{"compound": "RbCdInBr6", "space_group": "P312", "method": "PBEsol+D3(BJ)", "remark": "doubtful: it relaxed to a cell whose proportions differ from the given one's by over 8%", "cell volume (9 atoms) [Å³]": 299.1}
{"compound": "ReW2", "space_group": "Fmmm, orthorhombic", "method": "SevenNet-l3i5 (machine-learned potential)", "cell volume [Å³]": 190.5, "number of atoms in the cell": 12}
{"compound": "B-tantala", "method": "WC", "cell volume [Å³]": 331.5, "number of atoms in the cell": 28}
{"compound": "TiScLiO4", "space_group": "P1, triclinic", "method": "r2SCANh", "cell volume [Å³]": 75.60, "number of atoms in the cell": 7}
{"compound": "Ag4SiO4", "space_group": "P42/n", "method": "HSE", "cell volume (18 atoms) [Å³]": 273.2, "volume per atom [Å³]": 15.18}
{"compound": "TiAuZn4", "space_group": "P6/mmm", "method": "r²SCAN", "cell volume (Z = 1) [Å³]": 89.70}
{"compound": "GeSi3C3Sn", "space_group": "P3m1, trigonal", "method": "CHGNet 0.3.0 (machine-learned potential)", "cell volume [Å³]": 111.8, "number of atoms in the cell": 8}
{"compound": "AlSc2N3", "space_group": "I4/mmm, tetragonal", "method": "GGA-PBE", "cell volume [Å³]": 127.6, "number of formula units Z": 2}
{"compound": "Al6Cu", "space_group": "R-3, rhombohedral", "method": "GGA-PBEsol", "cell volume (hexagonal axes, Z = 3) [Å³]": 323.0}
{"compound": "OsCoAs4", "space_group": "C2/m, monoclinic", "method": "r²SCAN", "cell volume (24 atoms) [Å³]": 389.3, "volume per atom [Å³]": 16.22}
{"compound": "NiNdGe3", "space_group": "Cmmm, orthorhombic", "method": "r²SCAN", "cell volume (20 atoms) [Å³]": 373.6}
{"compound": "Cu5Pt", "space_group": "C2/m, monoclinic", "method": "r²SCAN", "cell volume [Å³]": 147.1, "number of formula units Z": 2}
{"compound": "GaZr4C3", "space_group": "P63/mmc, hexagonal", "method": "r²SCAN", "cell volume (16 atoms) [Å³]": 241.1}
{"compound": "LaAgTe", "space_group": "P4/nmm", "method": "r²SCAN", "cell volume (6 atoms) [Å³]": 178.4}
{"compound": "Al3Ga4As7", "space_group": "R3, rhombohedral", "method": "GGA-PBEsol", "cell volume (hexagonal axes, Z = 3) [Å³]": 958.1}
{"compound": "Cr2IrSe5", "space_group": "Pm", "method": "r2SCAN+rVV10", "cell volume [Å³]": 313.3, "number of formula units Z": 2}
{"compound": "SnKPBr2", "space_group": "P-6m2, hexagonal", "method": "GGA-PBE", "cell volume [Å³]": 168.2, "number of atoms in the cell": 5}
{"compound": "Al2B3N4As", "space_group": "Imm2, orthorhombic", "method": "r2SCAN+D3(BJ)", "cell volume [Å³]": 201.6, "number of atoms in the cell": 20}
{"compound": "Cu2MgSiSe4", "space_group": "I-42m, tetragonal", "method": "PBEsol+D3(BJ)-ATM", "cell volume [Å³]": 335.4, "number of atoms in the cell": 16}
{"compound": "WFe2", "space_group": "P63/mmc, hexagonal", "method": "EAM (force field)", "cell volume [Å³]": 153.6, "number of formula units Z": 4}
{"compound": "BiSrSb", "space_group": "Cmcm, orthorhombic", "method": "r2SCAN+rVV10", "cell volume (12 atoms) [Å³]": 386.5, "volume per atom [Å³]": 32.21}
{"compound": "SnSi5C2Ge4", "space_group": "Pm, monoclinic", "method": "GGA-PBEsol", "cell volume [Å³]": 211.8, "number of formula units Z": 1, "volume per atom [Å³]": 17.65}
{"compound": "Ni8PdAgSr2", "space_group": "P-6m2, hexagonal", "method": "MACE-MPA-0 (machine-learned potential)", "cell volume [Å³]": 191.2, "number of atoms in the cell": 12}
{"compound": "B1 cadmium oxide", "method": "PET-OMAD-S (machine-learned potential)", "cell volume (8 atoms) [Å³]": 103.7}
{"compound": "C13H18N2O", "space_group": "P21, monoclinic", "method": "r2SCAN+rVV10", "cell volume (Z = 2) [Å³]": 578.7, "volume per atom [Å³]": 8.510}
{"compound": "BaSrCaSeO6", "space_group": "F-43m", "method": "r²SCAN", "cell volume (40 atoms) [Å³]": 533.6}
{"compound": "rock-salt zirconium carbide", "method": "SCAN", "cell volume (8 atoms) [Å³]": 104.2, "volume per atom [Å³]": 13.02}
{"compound": "NbZr3HfN5", "space_group": "Imm2, orthorhombic", "method": "PET-OMat-S (machine-learned potential)", "cell volume [Å³]": 236.1, "number of atoms in the cell": 20}
{"compound": "In5KS8", "space_group": "C2/m, monoclinic", "method": "r²SCAN", "cell volume [Å³]": 670.9, "number of atoms in the cell": 28}
{"compound": "In8Pt6Si", "space_group": "R-3, rhombohedral", "method": "r2SCAN+rVV10", "cell volume (hexagonal axes) [Å³]": 866.4, "number of formula units Z": 3}
{"compound": "AgLuMg2", "space_group": "F-43m, cubic", "method": "SevenNet-l3i5 (machine-learned potential)", "cell volume (Z = 4) [Å³]": 348.2, "volume per atom [Å³]": 21.76}
{"compound": "Sr8BiSb2AsBr4", "space_group": "Pm", "method": "GGA-PBEsol", "cell volume [Å³]": 558.7, "number of formula units Z": 1}